DFT results

compound; space group; system; theory; remark; result
orthorhombic KBeCrS₃; Cmcm; -; r²SCAN; -; "highest spin moment in any atom-centred sphere 2.78 μ_B; average spin splitting within 1 eV below the valence band maximum 0.015 eV; average spin splitting within 1 eV above the conduction band minimum 0.003 eV; stabilization energy of the best altermagnetic state over the best competing magnetic state 0.1 meV per magnetic atom"
tetragonal ScNbN; P4/mmm; -; PBEsol; -; volume per atom 13.6 Å³/atom
CeIrGe3; I4mm; Al substituting for Ge (4-fold site), 1 in 15; PBEsol; -; substitution energy -0.28 eV
cubic Ti₃AlC₄; Pm3̄m; -; r²SCAN; -; enthalpy of formation -0.55 eV atom⁻¹
Ca3Pd4Sn2; C2/m; -; r²SCAN; -; "ε2^inter(3 eV) 6.9; ε2^inter(5 eV) 5.6"
cubic LiYCuIn; F4̄3m; -; r²SCAN; -; "average QTAIM atomic volume of Li 3.6 Å3; average QTAIM atomic volume of Y 17.1 Å3; average QTAIM atomic volume of Cu 22.0 Å3; average QTAIM atomic volume of In 30.9 Å3"
monoclinic NiV(PO₄)₂; P2₁/m; -; PBEsol+U; without LO-TO splitting; top zone-centre optical mode 1230 1/cm
rhombohedral Hf₂IrGa₃; R3̄m; -; r²SCAN; -; electronic density of states near the Fermi level (within about 0.2 eV) 0.459 states/eV per atom
monoclinic BaAgScSe₃; P2₁/m; -; r2SCAN+rVV10; -; "elastic stiffness C11 59.7 GPa; elastic stiffness C12 31.9 GPa; elastic stiffness C13 40.1 GPa; elastic stiffness C22 102 GPa; elastic stiffness C23 37.3 GPa; elastic stiffness C33 87.8 GPa"
monoclinic Cu₂SiSe₃; Cc; -; r²SCAN; -; "Fröhlich-model mass m* of valence-band holes 0.60 mₑ; Frohlich mass (electron) 0.13 mₑ"
Nb₃Zn gate electrode on amorphous zirconia; -; -; r²SCAN; "a learned potential made the glass; this method failed a lab check: effective work function on HfO₂"; Φm,eff 3.857 eV
trigonal LuCuS₂; P3m1; (101̄2) face, S termination above Lu, from the bulk band edges; r²SCAN; -; VBM depth below vacuum 4.93 eV